Nb2WReS8 (Pmm2) (on the lattice of Nb2WReSe8) was studied in PBEsol+DMFT, where its maximum PM-phase persistent d-shell moment equals 0.275 μB, its largest instantaneous d-shell moment m_inst equals 1.695 μB and its quasiparticle mass renormalization equals 1.168.
NiH3 (Pm-3m, No. 221) was studied in PBEsol+DMFT, where its maximum PM-phase persistent d-shell moment equals 0.049 μB, its largest instantaneous d-shell moment m_inst equals 1.024 μB and its quasiparticle mass renormalization equals 1.200.
TiHfCd2O6 (R3, No. 146) was studied in PBEsol+DMFT, where its maximum PM-phase persistent d-shell moment equals 0.020 μB and its largest instantaneous d-shell moment m_inst equals 1.165 μB.
Within PBEsol+DMFT, Cr5Ge3 (I4/mcm, No. 140) is found to have a maximum PM-phase persistent d-shell moment of 0.541 μB, a largest instantaneous d-shell moment m_inst of 2.103 μB and a quasiparticle mass renormalization of 1.535.
Within PBEsol+DMFT, VCrCa2O6 (C2/m, No. 12) (in the Ca2CrTaO6 lattice) is found to have a maximum PM-phase persistent d-shell moment of 2.897 μB and a largest instantaneous d-shell moment m_inst of 3.076 μB.
NiRuMo2Si2 (Ima2, No. 46) was studied in PBEsol+DMFT, where its maximum PM-phase persistent d-shell moment equals 0.420 μB, its largest instantaneous d-shell moment m_inst equals 1.836 μB and its quasiparticle mass renormalization equals 1.222.
Within PBEsol+DMFT, FeGe2 (I4/mcm) (+0.75% uniaxial strain along [001]) is found to have a maximum PM-phase persistent d-shell moment of 0.912 μB, a largest instantaneous d-shell moment m_inst of 1.893 μB and a quasiparticle mass renormalization of 2.527.
PtNiGd2Cd2Ge4 (C222, No. 21) was studied in PBEsol+DMFT, where its maximum PM-phase persistent d-shell moment equals 0.038 μB, its largest instantaneous d-shell moment m_inst equals 0.951 μB and its quasiparticle mass renormalization equals 1.067.
Al3Mn2Cu (P4/mmm, No. 123) was studied in PBEsol+DMFT, where its maximum PM-phase persistent d-shell moment equals 2.139 μB and its largest instantaneous d-shell moment m_inst equals 2.676 μB.
FeTlAl (I4mm) was studied in PBEsol+DMFT, where its maximum PM-phase persistent d-shell moment equals 0.849 μB, its largest instantaneous d-shell moment m_inst equals 1.862 μB and its quasiparticle mass renormalization equals 2.406.
Co3ZrTi2 (P4/mmm, No. 123) (in the Hf2ZrCo3 lattice) was studied in PBEsol+DMFT, where its maximum PM-phase persistent d-shell moment equals 0.601 μB, its largest instantaneous d-shell moment m_inst equals 1.624 μB and its quasiparticle mass renormalization equals 1.783.
A15 Ti3Ir (Pm-3n) (+0.75% uniaxial strain along [110]) was studied in PBEsol+DMFT, where its maximum PM-phase persistent d-shell moment equals 0.179 μB, its largest instantaneous d-shell moment m_inst equals 1.635 μB and its quasiparticle mass renormalization equals 1.182.
Within PBEsol+DMFT, Mn6S4SeTe (Cm) (remark: not the ground state) is found to have a maximum PM-phase persistent d-shell moment of 4.827 μB and a largest instantaneous d-shell moment m_inst of 4.845 μB.
Cd substituting for Mg (next to 3 In, 3 Ir, 4 Mg and 1 Ni) in In2NiIrMg4 (P-6m2, No. 187) (1 out of 16) was studied in PBEsol+DMFT, where its maximum PM-phase persistent d-shell moment equals 0.038 μB and its largest instantaneous d-shell moment m_inst equals 0.906 μB.
RhCaAs (P2_13, No. 198) was studied in PBEsol+DMFT, where its maximum PM-phase persistent d-shell moment equals 0.038 μB, its largest instantaneous d-shell moment m_inst equals 1.100 μB and its quasiparticle mass renormalization equals 1.057.
Within PBEsol+DMFT, Fe7Mn (Fm-3m, No. 225) (in the MnNi7 lattice) is found to have a maximum PM-phase persistent d-shell moment of 1.349 μB, a largest instantaneous d-shell moment m_inst of 2.475 μB and a quasiparticle mass renormalization of 2.399.
MnCu2SiSe4 (I-42m, No. 121) ((001) biaxial strain, ε = +1.6%) was studied in PBEsol+DMFT, where its maximum PM-phase persistent d-shell moment equals 4.833 μB and its largest instantaneous d-shell moment m_inst equals 4.851 μB.
InVSbF6 (P3, No. 143) ((0001) biaxial strain, ε = +1%) was studied in PBEsol+DMFT, where its maximum PM-phase persistent d-shell moment equals 2.971 μB and its largest instantaneous d-shell moment m_inst equals 3.005 μB.
TiCrF6 (R-3, No. 148) was studied in PBEsol+DMFT, where its maximum PM-phase persistent d-shell moment equals 2.952 μB and its largest instantaneous d-shell moment m_inst equals 3.015 μB.
Within PBEsol+DMFT, SnMo2C (R3m, No. 160) is found to have a maximum PM-phase persistent d-shell moment of 0.130 μB, a largest instantaneous d-shell moment m_inst of 1.755 μB and a quasiparticle mass renormalization of 1.111.
Mg4RhAg (P4/mmm) was studied in PBEsol+DMFT, where its maximum PM-phase persistent d-shell moment equals 0.039 μB, its largest instantaneous d-shell moment m_inst equals 0.932 μB and its quasiparticle mass renormalization equals 1.024.
BiIn2Au3Co2 (Pmm2, No. 25) (12 GPa) was studied in PBEsol+DMFT, where its maximum PM-phase persistent d-shell moment equals 0.615 μB, its largest instantaneous d-shell moment m_inst equals 1.471 μB and its quasiparticle mass renormalization equals 2.015.
Within PBEsol+DMFT, PdPt3 (I4/mmm, No. 139) is found to have a maximum PM-phase persistent d-shell moment of 0.078 μB, a largest instantaneous d-shell moment m_inst of 0.788 μB and a quasiparticle mass renormalization of 1.028.
Within PBEsol+DMFT, VHf3N4 (Pm-3m, No. 221) (remark: not the ground state) is found to have a maximum PM-phase persistent d-shell moment of 2.444 μB and a largest instantaneous d-shell moment m_inst of 2.700 μB.
Ir6CrMo (P4/mmm, No. 123) was studied in PBEsol+DMFT, where its maximum PM-phase persistent d-shell moment equals 1.957 μB and its largest instantaneous d-shell moment m_inst equals 2.715 μB.
MnC18N5H16O4 (P-1, No. 2) was studied in PBEsol+DMFT, where its maximum PM-phase persistent d-shell moment equals 3.845 μB and its largest instantaneous d-shell moment m_inst equals 3.940 μB.
GaPt2Fe (I4/mmm, No. 139) (ε_[001] = -1%, uniaxial) was studied in PBEsol+DMFT, where its maximum PM-phase persistent d-shell moment equals 2.694 μB and its largest instantaneous d-shell moment m_inst equals 2.849 μB.
TiZrSi (I4/mmm, No. 139) was studied in PBEsol+DMFT, where its maximum PM-phase persistent d-shell moment equals 0.302 μB, its largest instantaneous d-shell moment m_inst equals 1.659 μB and its quasiparticle mass renormalization equals 1.223.
VHfO4 (I-4m2, No. 119) was studied in PBEsol+DMFT, where its maximum PM-phase persistent d-shell moment equals 0.970 μB and its largest instantaneous d-shell moment m_inst equals 1.535 μB.
Within PBEsol+DMFT, Pd4CuO8 (R3m, No. 160) is found to have a maximum PM-phase persistent d-shell moment of 1.717 μB and a largest instantaneous d-shell moment m_inst of 1.833 μB.
Within PBEsol+DMFT, ordered CoSn1.5Ge0.5 (Pn-3m, No. 224) is found to have a maximum PM-phase persistent d-shell moment of 0.093 μB, a largest instantaneous d-shell moment m_inst of 1.330 μB and a quasiparticle mass renormalization of 1.186.
Within PBEsol+DMFT, Ge substituting for Ni in NiZr3O (Cmcm, No. 63) (1 out of 6) is found to have a maximum PM-phase persistent d-shell moment of 0.065 μB and a largest instantaneous d-shell moment m_inst of 1.067 μB.